rhombohedral ZnGeAs$_2$ (R3m, No. 160); r2SCAN; number of electrons in occupied 3d states per Zn atom 10; DOS-weighted average of E − E$_F$ over occupied Zn 3d states -7.18 eV; number of electrons in occupied 4s states per Ge atom 1.4; DOS-weighted average of E − E$_F$ over occupied Ge 4s states -9.71 eV; number of electrons in occupied 4p states per Ge atom 2.4; number of electrons in occupied 4s states per As atom 1.7
tetragonal RuZnSn$_4$ (I4/mcm, No. 140); r2SCAN; number of electrons in occupied 4d states per Ru atom 7.6; DOS-weighted average of E − E$_F$ over occupied Ru 4d states -2.92 eV; number of electrons in occupied 3d states per Zn atom 10; DOS-weighted average of E − E$_F$ over occupied Zn 3d states -8.21 eV; number of electrons in occupied 5s states per Sn atom 1.5; DOS-weighted average of E − E$_F$ over occupied Sn 5s states -7.81 eV
hexagonal Zr$_{10}$Ir$_3$Pt$_3$ (P$\bar{6}$2m, No. 189); r2SCAN; number of electrons in occupied 4d states per Zr atom 3.0; DOS-weighted average of E − E$_F$ over occupied Zr 4d states -2.25 eV; number of electrons in occupied 5d states per Ir atom 7.9; DOS-weighted average of E − E$_F$ over occupied Ir 5d states -3.17 eV; number of electrons in occupied 5d states per Pt atom 8.8; DOS-weighted average of E − E$_F$ over occupied Pt 5d states -4.21 eV
monoclinic RbLiPaTe$_4$ (P2$_1$/m, No. 11); r2SCAN+rVV10; number of electrons in occupied 4p states per Rb atom 6.0; DOS-weighted average of E − E$_F$ over occupied Rb 4p states -11.73 eV; number of electrons in occupied 6d states per Pa atom 2.9; number of electrons in occupied 5f states per Pa atom 1.8; DOS-weighted average of E − E$_F$ over occupied Pa 5f states -1.57 eV; number of electrons in occupied 5s states per Te atom 1.7
monoclinic Ca$_4$Ga$_2$Si$_5$ (P2/m, No. 10); r2SCAN; number of electrons in occupied 4s states per Ga atom 1.1; DOS-weighted average of E − E$_F$ over occupied Ga 4s states -7.41 eV; number of electrons in occupied 4p states per Ga atom 2.7; DOS-weighted average of E − E$_F$ over occupied Ga 4p states -3.18 eV; number of electrons in occupied 3p states per Si atom 3.3; DOS-weighted average of E − E$_F$ over occupied Si 3p states -2.76 eV
MgInTe2 (R-3m); r2SCAN+rVV10; number of electrons in occupied 5s states per In atom 1.5; DOS-weighted average of E − E$_F$ over occupied In 5s states -4.56 eV; number of electrons in occupied 5p states per In atom 1.5; number of electrons in occupied 5s states per Te atom 1.8; DOS-weighted average of E − E$_F$ over occupied Te 5s states -11.47 eV; number of electrons in occupied 5p states per Te atom 4.8
triclinic SrLa$_2$Co$_3$O$_9$ (P$\bar{1}$, No. 2); r2SCAN+U; number of electrons in occupied 2p states per O atom 5.0; DOS-weighted average of E − E$_F$ over occupied O 2p states -2.83 eV
monoclinic C$_{12}$H$_{14}$N$_2$O$_2$S$_4$ (P2$_1$/c, No. 14); r2SCAN+rVV10; number of electrons in occupied 2p states per C atom 2.7; normalized first moment of the occupied C 2p projected density of states about the VBM -5.34 eV; number of electrons in occupied 1s states per H atom 0.7; normalized first moment of the occupied H 1s projected density of states about the VBM -5.08 eV; number of electrons in occupied 2p states per O atom 4.6; normalized first moment of the occupied O 2p projected density of states about the VBM -3.88 eV
hexagonal Pt$_2$ZrIn (P6$_3$/mmc, No. 194); r2SCAN; number of electrons in occupied 5p states per In atom 2.3; DOS-weighted average of E − E$_F$ over occupied In 5p states -3.46 eV
triclinic C$_{19}$H$_{11}$Br$_2$NO (P$\bar{1}$, No. 2); r2SCAN+rVV10; number of electrons in occupied 2p states per C atom 2.8; normalized first moment of the occupied C 2p projected density of states about the VBM -5.02 eV; number of electrons in occupied 1s states per H atom 0.7; normalized first moment of the occupied H 1s projected density of states about the VBM -6.03 eV; number of electrons in occupied 2p states per O atom 4.6; normalized first moment of the occupied O 2p projected density of states about the VBM -3.65 eV
rhombohedral Cs$_2$AcU$_3$O$_{12}$ (R$\bar{3}$m, No. 166); r2SCAN; number of electrons in occupied 5p states per Cs atom 5.9; DOS-weighted average of E − E$_F$ over occupied Cs 5p states -6.60 eV; number of electrons in occupied 6d states per Ac atom 0.9; DOS-weighted average of E − E$_F$ over occupied Ac 6d states -2.76 eV; number of electrons in occupied 5f states per Ac atom 0.4; DOS-weighted average of E − E$_F$ over occupied Ac 5f states -2.01 eV
monoclinic TlNpPuO$_6$ (C2/m, No. 12); r2SCAN+U; number of electrons in occupied 2p states per O atom 4.5; normalized first moment of the occupied O 2p projected density of states about the VBM -2.47 eV
rhombohedral KRhSeS (R3m, No. 160); r2SCAN; number of electrons in occupied 3p states per S atom 4.7; normalized first moment of the occupied S 3p projected density of states about the VBM -3.01 eV
tetragonal K$_2$TlAlO$_4$ (I$\bar{4}$, No. 82); r2SCAN; number of electrons in occupied 3p states per K atom 6.0; normalized first moment of the occupied K 3p projected density of states about the VBM -11.81 eV; number of electrons in occupied 6s states per Tl atom 0.8; normalized first moment of the occupied Tl 6s projected density of states about the VBM -5.07 eV; number of electrons in occupied 6p states per Tl atom 0.8; normalized first moment of the occupied Tl 6p projected density of states about the VBM -2.17 eV
monoclinic AgTeF$_5$ (C2/c, No. 15); r2SCAN; number of electrons in occupied 4d states per Ag atom 9.9; normalized first moment of the occupied Ag 4d projected density of states about the VBM -1.27 eV; number of electrons in occupied 5s states per Te atom 1.8; normalized first moment of the occupied Te 5s projected density of states about the VBM -9.04 eV; number of electrons in occupied 5p states per Te atom 1.3; normalized first moment of the occupied Te 5p projected density of states about the VBM -6.94 eV
monoclinic Ba$_2$Al$_2$Ge$_3$ (C2/m, No. 12); r2SCAN; number of electrons in occupied 4p states per Ge atom 3.5; DOS-weighted average of E − E$_F$ over occupied Ge 4p states -1.96 eV